{"formula": "ordered Cd0.5Hg0.5Te", "sg": "Pnma, No. 62", "xc": "DFT-PBEsol", "cell volume [Å³]": 642.9, "number of atoms in the cell": 16}
{"formula": "TlAgSe2", "sg": "P-31m, No. 162", "xc": "revTPSS", "conventional cell volume [Å³]": 669.6, "number of atoms in the cell": 24, "volume per atom [Å³]": 27.90}
{"formula": "LaScPtNiZn4", "sg": "Amm2", "xc": "PET-OMat-S (machine-learned potential)", "volume of the unit cell (16 atoms) [Å³]": 291.6, "volume per atom [Å³]": 18.22}
{"formula": "Nb2AlCN2", "sg": "I4mm, No. 107", "xc": "DFT-r2SCAN", "unit cell volume (12 atoms) [Å³]": 123.3}
{"formula": "LiBiCrO4", "sg": "P4322, No. 95", "xc": "PBE+U", "conventional cell volume (Z = 4) [Å³]": 366.8}
{"formula": "ordered Rb2Zn0.5Hg0.5Cl4", "sg": "Pm, No. 6", "xc": "vdW-DF-cx", "conventional cell volume [Å³]": 436.6, "number of atoms in the cell": 14}
{"formula": "Mn3Ti3O8", "sg": "R-3m, No. 166", "xc": "DFT-r2SCAN", "cell volume V (hexagonal axes, Z = 3) [Å³]": 473.8}
{"formula": "Cu5Si", "sg": "P-62m, No. 189", "xc": "PET-MAD-S 1.6 (machine-learned potential)", "unit-cell volume (6 atoms) [Å³]": 69.04, "volume per atom [Å³]": 11.51}
{"formula": "LiRhAl2", "sg": "Fm-3m, No. 225", "xc": "DFT-r2SCAN", "unit cell volume [Å³]": 215.2, "number of formula units Z": 4}
{"formula": "Ba2ZnWO6", "sg": "Fm-3m, No. 225", "xc": "DFT-PBEsol", "volume of the conventional unit cell (40 atoms) [Å³]": 527.6, "volume per atom [Å³]": 13.19}
{"formula": "SrCaGeO4", "sg": "Cmcm, No. 63", "xc": "DFT-HSE06", "unit cell volume (28 atoms) [Å³]": 345.4}
{"formula": "C2H3F2NO", "sg": "P21/c, No. 14", "xc": "r2SCAN+rVV10", "conventional cell volume [Å³]": 320.0, "number of atoms in the cell": 36}
{"formula": "La2AcMnPO3Se", "sg": "P4/nmm, No. 129", "xc": "DFT-HSE06", "cell volume V (Z = 2) [Å³]": 365.6}
{"formula": "fluorite-type SnO2", "xc": "DFT-r2SCAN", "volume of the unit cell (Z = 4) [Å³]": 130.1, "volume per atom [Å³]": 10.84}
{"formula": "In2Ga2N3As", "sg": "P3m1, No. 156", "xc": "DFT-PBEsol", "volume of the unit cell (Z = 1) [Å³]": 127.7}
{"formula": "chalcopyrite CdGeP2", "sg": "I-42d, No. 122", "xc": "PBEsol+D3", "volume of the unit cell (Z = 4) [Å³]": 351.7}
{"formula": "Cs3MoO3F3", "sg": "R3", "xc": "DFT-PBEsol", "conventional cell volume (hexagonal axes, Z = 3) [Å³]": 628.7}
{"formula": "MgPt2In", "sg": "I4/mmm", "xc": "DFT-PBEsol", "cell volume [Å³]": 130.2, "number of atoms in the cell": 8, "volume per atom [Å³]": 16.27}
{"formula": "Ca2CN2BrI", "sg": "Cm", "xc": "DFT-r2SCAN", "cell volume (14 atoms) [Å³]": 334.1}
{"formula": "PbGa2Te4", "sg": "Cccm, No. 66", "xc": "r2SCAN+rVV10", "unit cell volume (28 atoms) [Å³]": 889.6}
{"formula": "In2GaBP4", "sg": "I-42m, No. 121", "xc": "PET-OMAD-S (machine-learned potential)", "unit-cell volume (16 atoms) [Å³]": 318.9}
{"formula": "Na2MnFeF7", "sg": "Imma, No. 74", "xc": "PBE+U", "cell volume (Z = 4) [Å³]": 615.6, "volume per atom [Å³]": 13.99}
{"formula": "RuCo2PtRh2Al6", "sg": "Pmm2, No. 25", "xc": "DFT-HSE06", "unit cell volume [Å³]": 151.6, "number of formula units Z": 1}
{"formula": "MoAg", "sg": "Cmmm, No. 65", "xc": "PET-OMat-S (machine-learned potential)", "remark": "doubtful: it relaxed to a cell whose proportions differ from the given one's by over 8%", "conventional cell volume (Z = 2) [Å³]": 65.42, "volume per atom [Å³]": 16.35}
{"formula": "LaY4Se5", "sg": "R-3m", "xc": "PET-OMAD-S (machine-learned potential)", "cell volume V (hexagonal axes, Z = 3) [Å³]": 715.0}
{"formula": "Heusler Ni2TiSn", "xc": "HSE06+D3", "unit cell volume [Å³]": 211.7, "number of atoms in the cell": 16, "volume per atom [Å³]": 13.23}
{"formula": "RbLaCdS3", "sg": "Cmcm", "xc": "r2SCAN+rVV10", "cell volume V [Å³]": 693.1, "number of atoms in the cell": 24, "volume per atom [Å³]": 28.88}
{"formula": "Sc2TiO5", "sg": "C2/m, No. 12", "xc": "DFT-r2SCAN", "unit cell volume (16 atoms) [Å³]": 194.1, "volume per atom [Å³]": 12.13}
{"formula": "Pr3NiGa10", "sg": "Pmmm", "xc": "DFT-r2SCAN", "unit cell volume [Å³]": 277.5, "number of formula units Z": 1, "volume per atom [Å³]": 19.82}
{"formula": "Pt6Mn5Ru", "sg": "C2/m, No. 12", "xc": "MACE-MPA-0 (machine-learned potential)", "remark": "not the ground state", "unit-cell volume [Å³]": 358.5, "number of atoms in the cell": 24, "volume per atom [Å³]": 14.94}
{"formula": "Ba4ZrO6", "sg": "R-3c, No. 167", "xc": "DFT-r2SCAN", "unit-cell volume (hexagonal axes, Z = 6) [Å³]": 1214}
{"formula": "HfZrMoO6", "sg": "Cm, No. 8", "xc": "PET-OMat-S (machine-learned potential)", "unit cell volume (Z = 2) [Å³]": 207.3}